Computed values

1. orthorhombic HfGeO4 (space group P2_12_12): r2SCAN meta-GGA lowest optical phonon at the zone centre (negative if imaginary) 108.4 cm⁻¹, mean lattice thermal conductivity at 300 K 5.519 W/(m K), mean lattice thermal conductivity at 300 K with a single isotope of each element 5.548 W/(m K)
2. orthorhombic Ni5PdAgBi (space group Amm2): HSE06 hybrid DFT (remark: doubtful: the cell isn't fully relaxed) density of states within about 0.4 eV of the Fermi level 0.304 states/eV per atom, spin polarisation near the Fermi level -10.19 %, largest spin moment on one atom 1.004 μB, energy of mixing from Pd6AgBi and Ni6AgBi in the P4/mmm structure -81.93 meV/atom
3. cubic Mg4P6N12S (space group I-43m), S on the N site, under the most favorable growth conditions for the defect: r2SCAN with HSE06 band edges formation energy with Fermi level in mid gap 2.54 eV
4. monoclinic NbWMo4 (space group C2/m): r2SCAN meta-GGA elastic constant (C46) 0.5 GPa
5. orthorhombic Ba2MoO5 (space group Pna2_1): HSE06 hybrid DFT calculated band gap 4.17 eV
6. tetragonal NaFeInF6 (space group P4_2nm): r2SCAN+U mean spins with what they induce (Fe) 4 μB
7. rhombohedral YScSe3 (space group R3): HSE06 hybrid DFT calculated band gap 2.19 eV
8. orthorhombic Au2CdGeS4 (space group Pmn2_1), (100) plane strained biaxially by -0.8%: PET-OMat-S (machine-learned potential) volume 24.8 Å³/atom
9. monoclinic Na2ZnSiO4 (space group Pc): HSE06 hybrid DFT formation energy -2.23 eV/atom
10. cubic Cu3AsSe4 (space group P-43m): r2SCAN meta-GGA plasma frequency 2.91 eV, rms Fermi velocity 4.69 ×10⁵ m/s, resistivity times mean free path 28.0 ×10⁻¹⁶ Ω m²
11. tetragonal MgPt7As2 (space group I4/mmm): r2SCAN meta-GGA colour CIELAB (L*) 82, colour CIELAB (a*) 0.00, colour CIELAB (b*) 2, colour CIELAB (C*) 2
12. O (interstitial) at the boundary between the Si0.5Ge0.5 layer and the underlying Si(111), 1.95 × 10¹⁴ atoms per square centimeter: HSE06 hybrid DFT (remark: the alloy is an ordered stand-in) segregation energy (from the interior of Si) -0.30 eV, segregation energy (from the interior of Si0.5Ge0.5) 0.02 eV, partition energy (inside Si0.5Ge0.5 less inside Si) -0.32 eV, shift of the band offsets (Si0.5Ge0.5 less Si) -0.02 eV